Simulation summary

| crystal | space group | method | result |
|---|---|---|---|
| Bi2Fe2Al2O9 | Pbam | r2SCAN+U | unit-cell volume 381.0 Å³; number of atoms in the cell 30; volume per atom 12.70 Å³ |
| La₂ZnAg₇ | Amm2, orthorhombic | r2SCAN | unit cell volume (Z = 2) 446.9 Å³ |
| GaInAlN₃ | C2/m, monoclinic | MACE-MPA-0 (machine-learned potential) | cell volume V (24 atoms) 249.4 Å³ |
| Ag₄Li₂InGa | P4/mmm, tetragonal | PET-OMat-S (machine-learned potential) | unit cell volume 138.6 Å³; number of formula units Z 1 |